Simulation summary

Crystal	Space group	Theory	Result
Sc6HfAl	P4/mmm	r2SCAN	energy above the convex hull 112 meV atom⁻¹; crystal binding energy relative to isolated atoms 4.30 eV atom⁻¹; density of states at the Fermi energy 1.01 per eV per atom; unenhanced Sommerfeld coefficient γ 19.12 mJ/(mol K²); mass per unit volume 4.26 g cm⁻³; formation enthalpy with spin-orbit coupling -0.040 eV atom⁻¹
Y4ZnPSe2	P2/m	r2SCAN	energy above the convex hull 69 meV atom⁻¹; crystal binding energy relative to isolated atoms 4.87 eV atom⁻¹; density of states at the Fermi energy 0.57 per eV per atom; unenhanced Sommerfeld coefficient γ 10.72 mJ/(mol K²); mass per unit volume 5.28 g cm⁻³
Ca3Hf3TaN8	R-3m	r2SCAN	energy above the convex hull 111 meV atom⁻¹; crystal binding energy relative to isolated atoms 6.35 eV atom⁻¹; density of states at the Fermi energy 0.22 per eV per atom; unenhanced Sommerfeld coefficient γ 7.8 mJ/(mol K²); mass per unit volume 7.76 g cm⁻³; formation enthalpy with spin-orbit coupling -1.571 eV atom⁻¹
Ca6Au3N	P21/c	r2SCAN	energy above the convex hull 49 meV atom⁻¹; crystal binding energy relative to isolated atoms 3.52 eV atom⁻¹; density of states at the Fermi energy 0.38 per eV per atom; unenhanced Sommerfeld coefficient γ 9.0 mJ/(mol K²); mass per unit volume 5.43 g cm⁻³; formation enthalpy with spin-orbit coupling -0.771 eV atom⁻¹